First-principles data

Compound & Symmetry & Functional & Result & experiment \\
\hline
Cl$_{2}$Cs$_{6}$S & Pnnm, no. 58 & r2SCAN+rVV10 & energy above hull 83 meV/atom; cohesive energy 2.54 eV/atom; states at Fermi level 0.14 per eV per atom; unenhanced Sommerfeld coefficient 2.97 mJ/(mol K²); density 2.81 g/cm³ & - \\
As$_{2}$Ba$_{4}$Sb & I-42d, no. 122 & r2SCAN+rVV10 & energy above hull 53 meV/atom; cohesive energy 3.84 eV/atom; states at Fermi level 1.14 per eV per atom; unenhanced Sommerfeld coefficient 18.90 mJ/(mol K²); density 5.30 g/cm³; formation energy with spin-orbit coupling -1.302 eV/atom & - \\
Sc2RuGeSi & C2/m & r2SCAN & energy above hull 2 meV/atom; cohesive energy 5.52 eV/atom; states at Fermi level 0.52 per eV per atom; unenhanced Sommerfeld coefficient 6.20 mJ/(mol K²); density 5.54 g/cm³ & - \\
Cr$_{2}$CuO$_{8}$W & Cmmm, no. 65 & r2SCAN+U & energy above hull 73 meV/atom; states at Fermi level 0.16 per eV per atom; unenhanced Sommerfeld coefficient 4.6 mJ/(mol K²); density 6.49 g/cm³; states at Fermi level with spin-orbit coupling 0.16 per eV per atom & - \\
Hf$_{5}$Rh$_{4}$Ru & P4/mmm, no. 123 & r2SCAN & energy above hull 58 meV/atom; cohesive energy 6.86 eV/atom; states at Fermi level 0.78 per eV per atom; unenhanced Sommerfeld coefficient 18.4 mJ/(mol K²); density 13.61 g/cm³; formation energy with spin-orbit coupling -0.879 eV/atom & - \\
CrHf$_{2}$Ir & P4/mmm, no. 123 & r2SCAN & energy above hull 121 meV/atom; cohesive energy 6.32 eV/atom; states at Fermi level 0.60 per eV per atom; unenhanced Sommerfeld coefficient 5.68 mJ/(mol K²); density 14.71 g/cm³; formation energy with spin-orbit coupling -0.500 eV/atom & - \\
Sc$_{3}$Zn$_{8}$ & Immm, no. 71 & r2SCAN & energy above hull 20 meV/atom; cohesive energy 2.52 eV/atom; states at Fermi level 0.48 per eV per atom; unenhanced Sommerfeld coefficient 12.3 mJ/(mol K²); density 6.00 g/cm³ & - \\
F$_{11}$Np$_{2}$Sr & Ibam, no. 72 & r2SCAN+U & energy above hull 57 meV/atom; states at Fermi level 0.41 per eV per atom; unenhanced Sommerfeld coefficient 13.7 mJ/(mol K²); density 5.05 g/cm³; states at Fermi level with spin-orbit coupling 0.41 per eV per atom & - \\
GaRu$_{5}$Ti$_{4}$ & P4/mmm, no. 123 & r2SCAN & energy above hull 12 meV/atom; cohesive energy 6.09 eV/atom; states at Fermi level 0.21 per eV per atom; unenhanced Sommerfeld coefficient 5.0 mJ/(mol K²); density 8.94 g/cm³ & - \\
Al$_{18}$Cr$_{2}$Mg$_{3}$ & Fd-3m, no. 227 & r2SCAN & energy above hull 0.0 meV/atom; cohesive energy 3.43 eV/atom; states at Fermi level 0.31 per eV per atom; unenhanced Sommerfeld coefficient 17.0 mJ/(mol K²); density 2.94 g/cm³ & density 2.86 g/cm³ (X-ray diffraction) \\
Cl$_{9}$LiMn$_{2}$Rb$_{3}$ & P-3m1, no. 164 & r2SCAN+U+rVV10 & energy above hull 2 meV/atom; states at Fermi level 0.14 per eV per atom; unenhanced Sommerfeld coefficient 4.8 mJ/(mol K²); density 3.15 g/cm³ & - \\
CuGa$_{4}$Mg$_{5}$ & P4/mmm, no. 123 & r2SCAN & energy above hull 75 meV/atom; cohesive energy 2.49 eV/atom; states at Fermi level 0.33 per eV per atom; unenhanced Sommerfeld coefficient 7.8 mJ/(mol K²); density 4.31 g/cm³ & - \\
Al$_{6}$LaMn$_{6}$ & Imm2, no. 44 & r2SCAN & energy above hull 53 meV/atom; cohesive energy 3.73 eV/atom; states at Fermi level 0.53 per eV per atom; unenhanced Sommerfeld coefficient 16.2 mJ/(mol K²); density 4.93 g/cm³ & - \\
Al$_{2}$CoHf$_{6}$ & P-62m, no. 189 & r2SCAN & energy above hull 0.0 meV/atom; cohesive energy 5.90 eV/atom; states at Fermi level 1.02 per eV per atom; unenhanced Sommerfeld coefficient 21.69 mJ/(mol K²); density 11.27 g/cm³; formation energy with spin-orbit coupling -0.339 eV/atom & - \\
C$_{2}$InSnY$_{4}$ & P-6m2, no. 187 & r2SCAN & energy above hull 86 meV/atom; cohesive energy 5.27 eV/atom; states at Fermi level 0.30 per eV per atom; unenhanced Sommerfeld coefficient 5.60 mJ/(mol K²); density 5.59 g/cm³; formation energy with spin-orbit coupling -0.604 eV/atom & - \\
CaGeNi & P2$_{1}$/c, no. 14 & r2SCAN & energy above hull 0.0 meV/atom; cohesive energy 4.12 eV/atom; states at Fermi level 0.29 per eV per atom; unenhanced Sommerfeld coefficient 2.07 mJ/(mol K²); density 4.94 g/cm³ & - \\